* trigonal BaH₂Tl₂ (P3̄m1, No. 164): r2SCAN volume per atom 22.6 Å³ per atom
* rhombohedral AlAsBN (R3m, No. 160), at 4 GPa: rev-vdW-DF2 volume per atom 12.2 Å³ per atom